Within PBE, Zn3S2Se in P3m1, trigonal (under biaxial strain of +2.4% in the (11-20) plane) is found to have a lowest zone-center optical phonon frequency (negative if imaginary) of 55.92 cm^-1.

Within MACE-MPA-0 (machine-learned potential), Zr2VCN2 in I4mm, tetragonal is found to have a lowest zone-center optical phonon frequency (negative if imaginary) of 68.31 cm^-1.

Within SevenNet-l3i5 (machine-learned potential), HfZr2TaO8 in Amm2 is found to have a lowest zone-center optical phonon frequency (negative if imaginary) of -34.18 cm^-1.

ZnHg2Se3 in C2, monoclinic was studied in PBE, where its lowest zone-center optical phonon frequency (negative if imaginary) equals 30.17 cm^-1.